Calculated properties

crystal  theory  relative formation volume [%]  formation enthalpy [eV/atom]  formation energy relative to competing phases [eV/atom]
Cu10Sn3 with Sb substituted for 2 of the 6 Sn atoms  DFT-r2SCAN  -9.47  0.0422  0.058